Simulation summary

Co1 Ga1 La3 S7 (space group P63, hexagonal); r²SCAN; d_NN(Ga–S): 2.23 Å; d_NN(Co–S): 2.49 Å; d_NN(La–S): 2.89 Å
FeAl6 (space group Cmcm); r²SCAN; d_NN(Fe–Al): 2.40 Å
Ag2 Cu2 F7 (space group Cm, monoclinic); r2SCAN+U; d_NN(Cu–F): 1.88 Å; d_NN(Ag–F): 2.20 Å
Cs3Ag2PuCl8 (space group C2/m); r2SCAN+rVV10; d_NN(Ag–Cl): 2.39 Å; d_NN(Pu–Cl): 2.68 Å; d_NN(Cs–Cl): 3.22 Å
Cs2 Ir1 O4 Rb2 (space group C2/m, monoclinic); r²SCAN; d_NN(Ir–O): 1.92 Å; d_NN(Rb–O): 2.77 Å; d_NN(Cs–O): 3.01 Å
B1 Cs1 Se2 (space group C2/c, monoclinic); r2SCAN+rVV10; d_NN(B–Se): 2.08 Å; d_NN(Cs–Se): 3.63 Å
As2 Cu1 Ga3 Se2 (space group P-4m2, tetragonal); r²SCAN; d_NN(Cu–Se): 2.40 Å; d_NN(Ga–As): 2.44 Å
Ce1 O4 Rb5 (space group Cmmm, orthorhombic); r2SCAN+rVV10; d_NN(Ce–O): 2.15 Å; d_NN(Rb–O): 2.65 Å
Pb2US4Br (space group C2/m); r2SCAN+rVV10; d_NN(U–S): 2.58 Å; d_NN(Pb–S): 2.82 Å; d_NN(Pb–Br): 3.13 Å
C1 Cr1 Si2 Tc1 Y2 (space group Cm, monoclinic); r²SCAN; d_NN(Cr–C): 1.88 Å; d_NN(Tc–C): 1.95 Å; d_NN(Tc–Si): 2.43 Å; d_NN(Cr–Si): 2.44 Å; d_NN(Y–C): 2.59 Å
Ba2 Ca1 Te3 (space group P-3m1, trigonal); r2SCAN+rVV10; d_NN(Ca–Te): 3.26 Å; d_NN(Ba–Te): 3.47 Å
Bi1 Li1 Yb1 (space group Pnma, orthorhombic); r2SCAN+rVV10; d_NN(Li–Bi): 2.80 Å; d_NN(Yb–Bi): 3.20 Å
Al2 Ga2 O9 Sb2 (space group Pbam, orthorhombic); r²SCAN; d_NN(Ga–O): 1.79 Å; d_NN(Al–O): 1.86 Å; d_NN(Sb–O): 2.00 Å
Al1 O4 Sr2 (space group I4/mmm, tetragonal); r²SCAN; d_NN(Al–O): 1.90 Å; d_NN(Sr–O): 2.52 Å
Mn2 Na14 O9 (space group P-3, trigonal); r2SCAN+U; d_NN(Mn–O): 2.08 Å; d_NN(Na–O): 2.30 Å
YbRhGe (space group Pnma); r²SCAN; d_NN(Rh–Ge): 2.51 Å; d_NN(Yb–Rh): 2.97 Å
Ba4 Br1 P1 Se2 (space group P2/m, monoclinic); r2SCAN+rVV10; d_NN(Ba–P): 3.20 Å; d_NN(Ba–Se): 3.23 Å; d_NN(Ba–Br): 3.35 Å
Au2InSn (space group Pm); r²SCAN; d_NN(Au–Sn): 2.80 Å; d_NN(Au–In): 2.81 Å
Al1 Cr1 Li2 O4 (space group P2/m, monoclinic); r2SCAN+U; d_NN(Al–O): 1.91 Å; d_NN(Cr–O): 1.98 Å; d_NN(Li–O): 2.08 Å
Sb2 Si1 Sr5 (space group Pnma, orthorhombic); r2SCAN+rVV10; d_NN(Sr–Si): 3.07 Å; d_NN(Sr–Sb): 3.41 Å
tavorite LiCr(PO4)F; r2SCAN+U; d_NN(P–O): 1.52 Å; d_NN(Li–F): 1.92 Å; d_NN(Cr–O): 1.93 Å
Eu1 Pt2 Si2 (space group P4/nmm, tetragonal); r²SCAN; d_NN(Pt–Si): 2.44 Å; d_NN(Eu–Si): 3.21 Å
Ag3 In2 La1 (space group Cmmm, orthorhombic); r²SCAN; minimum Ag–Ag interatomic distance: 2.83 Å; d_NN(Ag–In): 2.86 Å; d_NN(La–Ag): 3.33 Å
Cl2 Te1 Tl4 (space group I-42d, tetragonal); r2SCAN+rVV10; d_NN(Tl–Cl): 3.12 Å; d_NN(Tl–Te): 3.25 Å
S5 V3 (space group P1, triclinic); r²SCAN; d_NN(V–S): 2.33 Å
Am2 O7 Sc1 Ta1 (space group Imma, orthorhombic); r²SCAN; d_NN(Ta–O): 1.98 Å; d_NN(Sc–O): 2.11 Å; d_NN(Am–O): 2.24 Å
Co5 Mn1 (space group P-62m, hexagonal); r²SCAN; minimum Co–Co interatomic distance: 2.48 Å; d_NN(Mn–Co): 2.49 Å
Ge2 Sb1 Y5 (space group I4/mcm, tetragonal); r²SCAN; d_NN(Y–Ge): 2.89 Å; d_NN(Y–Sb): 3.32 Å
Ag1 Ba2 Sr6 (space group Fm-3m, cubic); r²SCAN; d_NN(Sr–Ag): 3.18 Å; d_NN(Ba–Sr): 4.45 Å
Sr2ScInS5 (space group Cmc21); r²SCAN; d_NN(In–S): 2.39 Å; d_NN(Sc–S): 2.48 Å; d_NN(Sr–S): 2.97 Å
ZrMn3Ni12 (space group P4/mmm); r²SCAN; d_NN(Mn–Ni): 2.49 Å; minimum Ni–Ni interatomic distance: 2.50 Å; d_NN(Zr–Ni): 2.55 Å
Sr6RhIr (space group C2/m); r2SCAN+rVV10; d_NN(Sr–Ir): 2.93 Å; d_NN(Sr–Rh): 2.94 Å